Within r²SCAN, AgPt5Ta2 (space group P4/mmm) is found to have a unit cell volume of 125.7 Å³ and a number of formula units Z of 1. Within GGA-PBEsol, LiNSn (space group P6_3mc) is found to have a unit cell volume of 89.27 Å³, a number of atoms in the cell of 6 and a volume per atom of 14.88 Å³.